First-principles data

[r2SCAN+rVV10] SrI (space group Ibam): cell volume V (Z = 8) = 661.3 Å³
[PET-MAD-S 1.6 (machine-learned potential)] PbCl2-type ThS2 (space group Pnma): cell volume V = 267.0 Å³, number of formula units Z = 4, volume per atom = 22.25 Å³
[LDA+U] Ca2CdZnO2S2 (space group #156): volume of the conventional unit cell = 137.0 Å³, number of formula units Z = 1
[PET-OMat-S (machine-learned potential)] BaTlSb (space group #186): unit-cell volume = 241.6 Å³, number of formula units Z = 2